r²SCAN+SOC gives Pd4In3Al [P4/mmm] (remark: doubtful) a density of electronic states g(E) within roughly 0.4 eV on either side of the Fermi level of 0.291 states/eV per atom.